{"compound": "Pd2Pb3", "space_group": "No. 194", "method": "r²SCAN", "cell volume [Å³]": 240.7, "number of atoms in the cell": 10}
{"compound": "LaNiPt4", "space_group": "No. 187", "method": "r²SCAN", "cell volume [Å³]": 107.0, "number of formula units Z": 1, "volume per atom [Å³]": 17.84}
{"compound": "Cu12AuGa3", "space_group": "No. 123", "method": "r²SCAN", "cell volume [Å³]": 198.1, "number of formula units Z": 1}
{"compound": "Na2FeRuO6", "space_group": "No. 146", "method": "r²SCAN", "cell volume (hexagonal axes, 30 atoms) [Å³]": 346.5, "volume per atom [Å³]": 11.55}
{"compound": "Cu2InGaTe4", "space_group": "No. 82", "method": "r2SCAN+rVV10", "cell volume (16 atoms) [Å³]": 453.6}
{"compound": "Hf2N2Po", "space_group": "No. 139", "method": "r²SCAN", "cell volume [Å³]": 177.7, "number of atoms in the cell": 10, "volume per atom [Å³]": 17.77}
{"compound": "Cu2NiAg", "space_group": "No. 160", "method": "EAM (force field)", "cell volume (hexagonal axes, 12 atoms) [Å³]": 160.1}
{"compound": "AlGeTe", "space_group": "No. 166", "method": "r2SCAN+D4", "cell volume (hexagonal axes) [Å³]": 509.2, "number of atoms in the cell": 18}
{"compound": "Pb5S3Se2", "space_group": "No. 166", "method": "GGA-PBEsol", "cell volume (hexagonal axes) [Å³]": 800.3, "number of atoms in the cell": 30, "volume per atom [Å³]": 26.68}
{"compound": "MgV4O10", "space_group": "No. 25", "method": "r2SCAN+U", "cell volume [Å³]": 184.9, "number of formula units Z": 1, "volume per atom [Å³]": 12.33}
{"compound": "PtSi2S6", "space_group": "No. 162", "method": "r2SCAN+rVV10", "cell volume [Å³]": 168.4, "number of atoms in the cell": 9}
{"compound": "face-centered cubic Ag", "method": "SCAN", "cell volume [Å³]": 68.16, "number of atoms in the cell": 4, "volume per atom [Å³]": 17.04}
{"compound": "Al3Ga2N3As2", "space_group": "Cm", "method": "PET-OMat-S (machine-learned potential)", "cell volume (Z = 2) [Å³]": 299.6}
{"compound": "Ba5AuZn4", "space_group": "P4/mmm", "method": "HSE06", "cell volume [Å³]": 345.5, "number of formula units Z": 1}
{"compound": "Co3NiAl2", "space_group": "No. 8", "method": "MACE-MPA-0 (machine-learned potential)", "cell volume [Å³]": 140.1, "number of formula units Z": 2}
{"compound": "MgIn2SnN4", "space_group": "No. 25", "method": "PET-MAD-S 1.6 (machine-learned potential)", "cell volume (Z = 1) [Å³]": 112.7, "volume per atom [Å³]": 14.09}
{"compound": "BaAg2HfSe3S", "space_group": "No. 1", "method": "AM05", "cell volume [Å³]": 215.1, "number of formula units Z": 1}
{"compound": "cubic AlP", "method": "PET-MAD-S 1.6 (machine-learned potential)", "cell volume (8 atoms) [Å³]": 164.2}
{"compound": "SrIn2I4", "space_group": "C2/m", "method": "HSE06", "cell volume [Å³]": 648.2, "number of formula units Z": 2}
{"compound": "SrCaHf2N4", "space_group": "No. 99", "method": "r2SCAN+D3(BJ)", "cell volume (8 atoms) [Å³]": 128.1}
{"compound": "SrCeN2", "space_group": "R3m", "method": "r²SCAN", "cell volume (hexagonal axes) [Å³]": 833.8, "number of atoms in the cell": 48, "volume per atom [Å³]": 17.37}
{"compound": "cubic CdO2", "space_group": "Pa-3", "method": "r²SCAN", "cell volume (12 atoms) [Å³]": 150.0}
{"compound": "YGa2", "space_group": "No. 191", "method": "PET-OMAD-S (machine-learned potential)", "cell volume (Z = 1) [Å³]": 60.53, "volume per atom [Å³]": 20.18}
{"compound": "CaZnUO5", "space_group": "No. 12", "method": "r²SCAN", "cell volume (32 atoms) [Å³]": 471.4}